compound & space group & system & functional & result \\
\hline
Zr3N4 (zirconium(IV) nitride) & No. 166 & - & PET-OMAD-S (machine-learned potential) & wavenumber of the lowest-lying optical phonon at the Brillouin zone centre (negative if imaginary) 88.14 cm^-1 \\
ordered Cd0.5Mg0.5S & No. 31 & uniaxially strained by +2.4% along [001] & r²SCAN+D3(BJ)-ATM & wavenumber of the lowest-lying optical phonon at the Brillouin zone centre (negative if imaginary) 47.56 cm^-1; direction-averaged optical dielectric constant 4.521; directionally averaged long-wavelength refractive index 2.126 \\
AgInSnTe3Se & No. 1 & - & DFT-r2SCAN & wavenumber of the lowest-lying optical phonon at the Brillouin zone centre (negative if imaginary) 39.96 cm^-1 \\
Ga2MoWO8F2 & No. 115 & uniaxially strained by +1.6% along [100] & DFT-HSE06 & wavenumber of the lowest-lying optical phonon at the Brillouin zone centre (negative if imaginary) 17.45 cm^-1 \\
CdMg2S2Se & No. 36 & - & DFT-PBEsol & wavenumber of the lowest-lying optical phonon at the Brillouin zone centre (negative if imaginary) 49.53 cm^-1; direction-averaged optical dielectric constant 4.979; direction-averaged lattice contribution to the thermal conductivity at room temperature 5.862 W/m-K; average κL at room temperature (isotopically pure) 5.995 W/m-K; directionally averaged long-wavelength refractive index 2.231 \\
Ge7STe6 & No. 166 & keeping the Sn7STe6 lattice & SevenNet-0 (machine-learned potential) & wavenumber of the lowest-lying optical phonon at the Brillouin zone centre (negative if imaginary) -97.57 cm^-1 \\
NbOsP & No. 216 & - & PET-OMat-S (machine-learned potential) & wavenumber of the lowest-lying optical phonon at the Brillouin zone centre (negative if imaginary) 228.9 cm^-1 \\
O & P42/mnm & - & DFT (LDA) & wavenumber of the lowest-lying optical phonon at the Brillouin zone centre (negative if imaginary) 61.23 cm^-1 \\
Lu2Hf2O7 (lutetium hafnate) & No. 12 & - & DFT-HSE06 & wavenumber of the lowest-lying optical phonon at the Brillouin zone centre (negative if imaginary) 66.83 cm^-1 \\
Ca4OS3 & Pmn21 & +2.4% shear strain between [100] and [010] & PBE0 & wavenumber of the lowest-lying optical phonon at the Brillouin zone centre (negative if imaginary) 48.04 cm^-1 \\
K2Na2ThS4 & No. 12 & - & SevenNet-l3i5 (machine-learned potential) & wavenumber of the lowest-lying optical phonon at the Brillouin zone centre (negative if imaginary) 71.30 cm^-1 \\
BaZrN2 & No. 122 & - & DFT-PBEsol & wavenumber of the lowest-lying optical phonon at the Brillouin zone centre (negative if imaginary) 102.4 cm^-1; direction-averaged optical dielectric constant 6.990; directionally averaged long-wavelength refractive index 2.644; double refraction (ne − no) -0.155 \\
SrSn2Br5Cl & No. 8 & - & PET-OMAD-S (machine-learned potential) & wavenumber of the lowest-lying optical phonon at the Brillouin zone centre (negative if imaginary) 26.30 cm^-1 \\
Ti3W3Al2C4 & No. 156 & - & DFT-PBEsol & wavenumber of the lowest-lying optical phonon at the Brillouin zone centre (negative if imaginary) 58.23 cm^-1; phonon-limited in-plane resistivity ρab at room temperature 47.12 μΩ-cm; ρc (phonon-limited, 300 K) 544.4 μΩ-cm; electron-phonon coupling constant λ 0.450; electron mean free path at room temperature 3.176 nm \\
MnP-type NiSi & Pnma & +2% biaxial strain in the (100) plane, other dimensions held & DFT-HSE06 & wavenumber of the lowest-lying optical phonon at the Brillouin zone centre (negative if imaginary) 148.6 cm^-1 \\
Ir5LiAl4 & No. 123 & - & DFT-PBEsol & wavenumber of the lowest-lying optical phonon at the Brillouin zone centre (negative if imaginary) 62.79 cm^-1; phonon-limited in-plane resistivity ρab at room temperature 3.364 μΩ-cm; ρc (phonon-limited, 300 K) 3.890 μΩ-cm; electron-phonon coupling constant λ 0.157; electron mean free path at room temperature 44.28 nm \\